Simulation summary

Compound  Space group  Method  Band narrowing at E_F from r2SCAN to G0W0 [%]  r2SCAN+G0W0 occupied QP bandwidth [eV]  Quasiparticle renormalization factor Z at E_F from G₀W₀ on top of r²SCAN
GeSb3S6  R3  G0W0@r2SCAN  -12  5.49  0.638